DFT results

PBEsol+DMFT gives PtIrMo6 (No. 200) a Sommerfeld coefficient γ of 25.696 mJ/(mol K²).